Computed values

formula & space group & method & maximum atomic magnetic moment μ$_{max}$ [Bohr magnetons] & magnetization [T] & ferromagnetic stabilization energy relative to the lowest competing magnetic order [meV per magnetic atom] \\
\hline
Ba6IrO8 & Fm-3m & r2SCAN & 0.51 & 0.00 & -8 \\